Calculated properties

* Al3Ca2Si3O13 (space group #11): r2SCAN mean Bader charge (Ca) 1.65 e, mean Bader charge (Al) 2.60 e, mean Bader charge (Si) 3.32 e, mean Bader charge (O) -1.62 e